Simulation summary

Ga₂Ti₂O₇ (C2/m, no. 12), compare: mixture by BEEF-vdW against the same mixture relaxed again → formation energy from competing phases (BEEF-vdW) 29 meV atom⁻¹